Calculated properties

[r²SCAN] Mg3ZrPt2 (Pmc21), (110) surface, 11.2 Å film: work function φ = 3.90 eV
[r²SCAN] Sc₂Cu₃Si (P6₃/mmc): mean imaginary dielectric constant ε₂ due to interband transitions at wavelengths of 800 to 2500 nm = 43
[r²SCAN] V₂Sn (I4/mmm): shear modulus G = 86.4 GPa, tensile modulus = 207 GPa, ν = 0.20, density = 7.43 g/cm^3, inverse volume compressibility = 114 GPa, elastic anisotropy (universal index) = 0.16
[r²SCAN] CaLaAlO₄ (I4mm): constant-volume specific heat capacity at 298 K = 0.504 J/g·K